DFT results

Compound	Symmetry	Case	Theory	Density of states within about 0.2 eV of the Fermi level [states/eV per atom]	Mean in-plane stress, positive in tension [GPa]
La3Ga2	I4/mmm	+3% biaxial strain in the (001) plane	r²SCAN	1.231	1.021